[DFT (r2SCAN)] Ba3Rh4Zn4 (space group I-43m): total spin moment = 0.00 μB per formula unit
[DFT (PBEsol)] La6MgGe (space group Fm-3m): total spin moment = 0.00 μB per formula unit
[DFT (r2SCAN)] Na2Ti7V2O19 (space group C2/m) (remark: another spin order may be lower): total spin moment = 2.01 μB per formula unit
[r2SCAN+rVV10] CeCl2F6 (space group C2): total spin moment = 0.00 μB per formula unit
[DFT (r2SCAN)] Pb2FeHgO4 (space group P4/mmm) (remark: another spin order may be lower): total spin moment = 3.54 μB per formula unit
[DFT (PBEsol)] Th3B2C3 (space group P2/m): total spin moment = 0.00 μB per formula unit
[r2SCAN+rVV10] Tl6In6Se11S (space group C2/m): total spin moment = 0.00 μB per formula unit
[HSEsol] BiIn15Se8S16 (space group Cm): total spin moment = 0.00 μB per formula unit